DFT results

formula	space group	functional	other spins edge below the valence band top [eV]	other spins edge above the conduction band bottom [eV]
NiMn5O12 (nickel manganese oxide)	C2/m	r2SCAN+U+rVV10	0.20	0.32
CaAg2CuF6 (calcium silver copper fluoride)	P21/c	r2SCAN+U	0.01	0.24